[r2SCAN] tetragonal Sn4Ir3RhLa2 (space group P-4m2): average La Bader charge = 1.65 e, average Rh Bader charge = -0.71 e, average Ir Bader charge = -1.44 e, average Sn Bader charge = 0.44 e